When Al2As2GaN (#44) is calculated with DFT (PBEsol) (remark: without LO-TO splitting), the top optical phonon is 698 cm-1.